r2SCAN gives Sr2MgIr4Ge3 [P-4m2] a modulus of rigidity of 54.3 GPa, a Young's modulus (Y) of 143 GPa, a Poisson's ratio ν of 0.32, a theoretical density of 10.4 g/cm3, a bulk modulus B of 129 GPa and a universal anisotropy of 0.15.